Calculated properties

crystal, symmetry, method, result
SrCr₂SnO₆, No. 146, r2SCAN+U, Cr 3d electron count per atom (filled states) 4.1; centroid of the occupied Cr 3d PDOS (E_VBM = 0) -2.26 eV; Sn 5s electron count per atom (filled states) 0.7; centroid of the occupied Sn 5s PDOS (E_VBM = 0) -6.90 eV; Sn 5p electron count per atom (filled states) 0.9; centroid of the occupied Sn 5p PDOS (E_VBM = 0) -4.57 eV
Ba₂RuPdGa₆, No. 166, r2SCAN meta-GGA, Ba 5p electron count per atom (filled states) 5.9; barycentre of the filled part of the Ba 5p band referenced to the Fermi energy -13.91 eV; Ru 4d electron count per atom (filled states) 7.6; barycentre of the filled part of the Ru 4d band referenced to the Fermi energy -2.52 eV; Pd 4d electron count per atom (filled states) 9.3; barycentre of the filled part of the Pd 4d band referenced to the Fermi energy -3.73 eV
Cu₃Cr₄Ti₂Se₁₂, No. 15, r2SCAN meta-GGA, Se 4p electron count per atom (filled states) 4.6; barycentre of the filled part of the Se 4p band referenced to the Fermi energy -3.16 eV
Ti₃Nb₂MoB₄, No. 38, r2SCAN meta-GGA, Ti 3d electron count per atom (filled states) 2.8; barycentre of the filled part of the Ti 3d band referenced to the Fermi energy -1.58 eV; Nb 4d electron count per atom (filled states) 4.2; barycentre of the filled part of the Nb 4d band referenced to the Fermi energy -2.39 eV; Mo 4d electron count per atom (filled states) 5.2; barycentre of the filled part of the Mo 4d band referenced to the Fermi energy -2.57 eV